Simulation summary

Formula & Symmetry & Functional & Bulk elastic modulus [GPa] \\
\hline
WOs4 & Cmcm & r2SCAN & 402 \\
Al$_2$Mg$_2$CaN$_4$ & P4/m & PBE & 125 \\